congolite (Fe-Cl boracite) by r2SCAN+U → energy above hull 0.0 meV/atom, density 3.56 g/cm³ [measured: density = 3.576 g/cm³ (trigonal boracite, 298 K, from X-ray cell, X-ray diffraction)]
Rh2Mg5 (space group R-3m, no. 166) by r2SCAN meta-GGA → elastic constant (C11) 138 GPa, elastic constant (C12) 65.3 GPa, elastic constant (C13) 30.6 GPa, elastic constant (C33) 127 GPa, elastic constant (C44) 38.6 GPa, elastic constant (C14) 13.0 GPa
PbRa2F6 (space group Immm, no. 71) by r2SCAN meta-GGA → energy above hull 13 meV/atom, cohesive energy 4.78 eV/atom, density 7.07 g/cm³, formation energy with spin-orbit coupling -3.509 eV/atom
BiMnGaO5 (space group Pbam) by r2SCAN+U → quadrupole coupling size (Mn) 24.6 MHz, highest NQR line (Mn) 6.98 MHz, field gradient Vzz (Ga) 6.77 ×10²¹ V/m², field gradient's asymmetry (Ga) 0.19, quadrupole coupling size (Ga) 28.0 MHz, highest NQR line (Ga) 14.1 MHz